{"formula": "beta-Fe2O5P", "case": "(001) surface, terminated by half a plane of Fe, with 2 O beneath", "xc": "DFT (r2SCAN)", "out-of-plane displacement of outer iron atoms (positive away from the slab centre) [Å]": -0.67}
{"formula": "Mg2CdZnSe4", "sg": "I-42m", "case": "(102) surface, ending in Mg2CdZnSe4 over Mg2CdZnSe4", "xc": "r2SCAN+rVV10", "out-of-plane displacement of outer selenium atoms (positive away from the slab centre) [Å]": 0.16, "out-of-plane displacement of outer magnesium atoms (positive away from the slab centre) [Å]": -0.43, "out-of-plane displacement of outer cadmium atoms (positive away from the slab centre) [Å]": -0.47, "out-of-plane displacement of outer zinc atoms (positive away from the slab centre) [Å]": -0.51}